Calculated properties

crystal, space group, theory, remark, result
hexagonal Pb₂SiC, "P6̄m2, no. 187", LDA, -, unit cell volume (Z = 1) 96.43 Å³
tetragonal Fe₂Sb, "P4/nmm, no. 129", rVV10, not the ground state, unit cell volume (6 atoms) 93.78 Å³
Hf6TeSe3, Amm2, HSE06+D3(BJ), -, unit cell volume 413.3 Å³; number of formula units Z 2
hexagonal ReTe₂, "P6₃/mmc, no. 194", rev-vdW-DF2, -, unit cell volume 156.4 Å³; number of atoms in the cell 6
orthorhombic BAl₂N₃, "Cmc2₁, no. 36", r2SCAN, -, unit cell volume (Z = 4) 209.3 Å³
orthorhombic ordered TiBr₂.₅Cl₀.₅, "Amm2, no. 38", HSE06+D3(BJ), -, unit cell volume (16 atoms) 419.8 Å³
tetragonal Ag₂RhCu, "P4mm, no. 99", optB88-vdW, -, unit cell volume 61.19 Å³; number of formula units Z 1
trigonal Ni₂CuAl₃, "P3̄m1, no. 164", HSE06, -, unit cell volume 73.04 Å³; number of formula units Z 1
tetragonal Mg₄S₂SeTe, "P4̄m2, no. 115", HSE06, -, unit cell volume 207.9 Å³; number of formula units Z 1; volume per atom 25.99 Å³
trigonal Zr₄In₂C₃, "P3̄m1, no. 164", r2SCAN+rVV10, -, unit cell volume 150.3 Å³; number of atoms in the cell 9; volume per atom 16.70 Å³
rutile MgF2, P42/mnm, "PBEsol, at 300 K with vibrations, on the crystal relaxed again in that", -, unit cell volume (Z = 2) 66.96 Å³
orthorhombic Zr₆Zn₂In, "Immm, no. 71", r2SCAN, -, unit cell volume 767.9 Å³; number of formula units Z 4; volume per atom 21.33 Å³
rhombohedral Zn₃Ga₂O₆, "R3m, no. 160", PBE, -, "unit cell volume (hexagonal axes, 33 atoms) 382.7 Å³; volume per atom 11.60 Å³"
tetragonal V₅Al₄, "I4/mmm, no. 139", r2SCAN, -, unit cell volume 253.8 Å³; number of formula units Z 2
orthorhombic TiSe₂, "Pbca, no. 61", r2SCAN, -, unit cell volume (Z = 8) 488.3 Å³
monoclinic LiCdZn₂F₈, "C2/m, no. 12", r2SCAN, -, unit cell volume (Z = 2) 286.6 Å³
monoclinic Na₅Mn₃O₈, "C2, no. 5", r2SCAN+U, -, unit cell volume (32 atoms) 328.6 Å³
triclinic KYIn₂I₅Cl, "P1, no. 1", PET-OMAD-S (machine-learned potential), -, unit cell volume (10 atoms) 421.3 Å³
cubic TaCo, "Pm3̄m, no. 221", PET-OMat-S (machine-learned potential), not the ground state, unit cell volume 29.11 Å³; number of atoms in the cell 2; volume per atom 14.56 Å³
tetragonal Mn₂Au₃, "I4/mmm, no. 139", LDA, -, unit cell volume (10 atoms) 155.4 Å³
trigonal BePbSnSe₃, "P3m1, no. 156", PBEsol, -, unit cell volume 148.9 Å³; number of formula units Z 1
rhombohedral Mg₄O₃(CN₂), "R3̄m, no. 166", r2SCAN, -, "unit cell volume (hexagonal axes, 30 atoms) 291.3 Å³"
monoclinic ScNbO₄, "C2/c, no. 15", PBEsol, -, unit cell volume 259.3 Å³; number of atoms in the cell 24; volume per atom 10.80 Å³
monoclinic NaLiPb₂S₃, "Cm, no. 8", r2SCAN, -, unit cell volume (Z = 2) 365.3 Å³